{"compound": "orthorhombic MnRu5Ir6", "space_group": "Cmmm", "method": "DFT (r2SCAN)", "abs(m_spin) on Mn (SOC) [μB]": 3.55}
{"compound": "monoclinic PuTaO6", "space_group": "C2/m", "method": "r²SCAN+U", "abs(m_spin) on Pu (SOC) [μB]": 1.12}
{"compound": "monoclinic Na3SrNp2S6", "space_group": "C2/m", "method": "DFT (r2SCAN)", "abs(m_spin) on Np (SOC) [μB]": 3.14, "net spin moment with SOC [μB per formula unit]": 6.73}
{"compound": "cubic Cs2ReI6", "space_group": "Fm-3m", "method": "r²SCAN+rVV10", "abs(m_spin) on Re (SOC) [μB]": 2.06}